formula & space group & case & functional & result \\
\hline
trigonal LaScGa2Al2 & P-3m1, no. 164 & - & r2SCAN meta-GGA & ρλ figure of merit along the worst transport axis 17.4 ×10⁻¹⁶ Ω m² \\
orthorhombic Mg2PtPd3 & Cmmm, no. 65 & (001)-plane biaxial strain: +0.75% & r²SCAN+SOC & electronic DOS in a window of about ±0.2 eV centered on the Fermi energy 0.418 states/eV per atom; E_strain 0.565 meV/atom; mean in-plane stress σ_∥ (positive = tensile) 0.782 GPa \\